r2SCAN run on trigonal AgZnRhF₆ (space group P3̄1c), calculated at 300 K finished: 100 × F_cubic/F_harmonic at classical thermal displacements = 20, percentage of the inverse lifetime of heat-carrying phonons due to four-phonon collisions = 15, percentage of κ_lat carried by phonon coherences = 17
r2SCAN run on tetragonal La₂Au₄Ga₃Sn (space group P4̄m2) finished: orbital-resolved DOS at EF for La 5d (eV⁻¹ per La atom) = 0.82, orbital-resolved DOS at EF for La 4f (eV⁻¹ per La atom) = 0.11, orbital-resolved DOS at EF for Au 5d (eV⁻¹ per Au atom) = 0.11, orbital-resolved DOS at EF for Ga 4s (eV⁻¹ per Ga atom) = 0.063, orbital-resolved DOS at EF for Ga 4p (eV⁻¹ per Ga atom) = 0.45, orbital-resolved DOS at EF for Sn 5s (eV⁻¹ per Sn atom) = 0.057
HSE06 run on TlAg2MnS4 (space group I-42m) finished: computed Eg (one spin channel) = 2.36 eV
r2SCAN run on tetragonal NaCaOF (space group P4/mmm) finished: computed VBM–CBM gap = 3.17 eV